Simulation summary

Compound, Symmetry, experimental value, Method, Remark, E_form [eV per atom]
Au3Nd3Sb4, I-43d, -, r2SCAN+rVV10, -, -1.01
Sr2BiTaO6, C2/m, -, MACE-MPA-0 (machine-learned potential), -, -2.70
CuCa2LiO4, P4/mmm, -, HSE, -, -2.05
PbBa4At4, C2/m, -, r2SCAN+rVV10, -, -1.46
SnBaLi2O4, I-42m, -, PBEsol+D3(BJ), -, -2.30
Tl9Rb5, P-62m, -, r²SCAN, -, -0.17
Mg3La4Ge, P4/mmm, -, r²SCAN, -, -0.31
GaSb, R-3m, GaSb (F-43m): formation enthalpy = -43.9 kJ/mol (298 K), PBEsol+D3(BJ), doubtful: it includes the strain energy of another functional's geometry, 0.02
YScN2, Pmm2, -, GGA-PBEsol, -, -1.89
TaTiSr2O6, Fm-3m, -, r²SCAN, -, -3.34
PtOF2, Cmc2_1, -, r²SCAN, -, -1.14
IrTi3Zr2, R-3m, -, HSE, doubtful: it includes the strain energy of another functional's geometry, -0.48